Calculated properties

MACE-MPA-0 (machine-learned potential) predicts that Sr3PtGa3Ge2 (P-62m) has a cell volume V of 213.2 Å³ and a number of atoms in the cell of 9.
PBEsol predicts that Ge2Si (I4/mmm) has a cell volume V (6 atoms) of 109.4 Å³.
PBEsol predicts that orthorhombic Fe2MnNi5Pt4 (Pmm2, #25) has a cell volume V of 149.2 Å³ and a number of formula units Z of 1.
r2SCAN predicts that rhombohedral Ag3C6LiNa2 (R32, #155) has a cell volume V (hexagonal axes) of 710.1 Å³, a number of atoms in the cell of 36 and a volume per atom of 19.73 Å³.